Simulation summary

Crystal; Space group; Theory; Remark; Highest zone-center phonon frequency [cm-1]
TbFe4Au; F-43m; PET-OMat-S (machine-learned potential); without LO-TO splitting; 258